Calculated properties

* tetragonal Mn3Zn2In (#123): revPBE (remark: another spin order may be lower) total spin moment per formula unit 9.08 μB
* rhombohedral SrFe2HfO6 (#146): optB88-vdW magnetic moment 0.00 μB per formula unit